[rev-vdW-DF2] rhombohedral B4 C1 Cl6 O1 in No. 160: unit cell volume (hexagonal axes) = 763.9 Å³, number of atoms in the cell = 36, volume per atom = 21.22 Å³